| crystal | symmetry | method | remark | result |
|---|---|---|---|---|
| Tl2ZrCl5F | I4mm | r2SCAN+rVV10 | - | energy above the ground-state hull 41 meV atom⁻¹; atomisation energy per atom 4.04 eV atom⁻¹; crystallographic density Dx 4.92 g/cm^3; formation energy per atom including spin-orbit coupling -1.986 eV atom⁻¹ |
| RuMo₃Nb₄ | Pmmm, No. 47 | r²SCAN | - | TCR at 300 K 0.38 % per K; ρ(77 K) 1.0 uOhm cm; 8 nm wire resistivity at 300 K along the best of three axes 19 uOhm cm; current-weighted carrier mean free path ℓ (300 K) 13 nm; τ_Drude (300 K) 16 fs; electronic thermal conductivity from the Wiedemann–Franz law at 300 K 84 W/(m·K) |
| GaAuBa₂P | P2₁/m, No. 11 | r2SCAN+rVV10 | - | principal EFG component Vzz at the Ga site 8.03 ×10²¹ V/m²; asymmetry parameter of the electric field gradient at Ga 0.23; unsigned quadrupole coupling constant (QCC) of Ga 33.2 MHz; Ga NQR frequency ν_NQR (highest line) 16.7 MHz; principal EFG component Vzz at the P site 4.11 ×10²¹ V/m²; asymmetry parameter of the electric field gradient at P 0.04 |
| Ac₂HoRb₃Te₆ | C2/m, No. 12 | r2SCAN+rVV10 | 4f levels left out | energy above the ground-state hull 13 meV atom⁻¹; crystallographic density Dx 5.57 g/cm^3 |
| NpKF₆ | P3̄1c, No. 163 | r²SCAN | - | size of the spin moment per neptunium atom with spin-orbit interaction included 1.57 μB; net μ_spin (SOC) 1.78 μB per formula unit |
| CaSO4 | Pmn21 | r²SCAN | - | distance between the nearest sulfur and oxygen atoms 1.47 Å; distance between the nearest calcium and oxygen atoms 2.29 Å |
| PtCu₂Si | Imm2, No. 44 | r²SCAN | - | hyperbolic bandwidth 0.00 eV; absorptive part ε2 of the interband dielectric function averaged from 800 to 2500 nm 29 |
| C14H15ClO2S | P-1 | r2SCAN+rVV10 | - | K/G 2.10; compressional wave velocity 3.76 km s⁻¹; vt 2.03 km s⁻¹; Debye sound velocity vD 2.27 km s⁻¹; ΘD 321 K; κL,min 0.98 W/(m·K) |
| GaIrCo₂ | F4̄3m, No. 216 | r2SCAN+SOC | - | spin magnetization μ₀M 0.84 T |
| ZnMn3(P2O7)2 | P21/c | r2SCAN+U | - | distance between the nearest phosphorus and oxygen atoms 1.50 Å; distance between the nearest zinc and oxygen atoms 2.08 Å; distance between the nearest manganese and oxygen atoms 2.10 Å |
| OsNi₂Li₃O₆ | C2/m, No. 12 | r2SCAN+U shifted to the HSE06 gap | - | RI (long-wavelength limit) 2.16; ε∞ 4.66; index of refraction at 589 nm 2.27; birefringence in the long-wavelength limit 0.167; birefringence Δn at 589 nm 0.209; threshold energy for direct absorption of 1 per micrometer 2.71 eV |
| ZnSe (110) (F4̄3m)/Cu₂CdSnTe₄ (101) (I4̄2m) stack | - | r2SCAN+rVV10 with HSE06 band edges | - | hole barrier from ZnSe into Cu₂CdSnTe₄ -0.74 eV; electron barrier from Cu₂CdSnTe₄ into ZnSe 1.09 eV |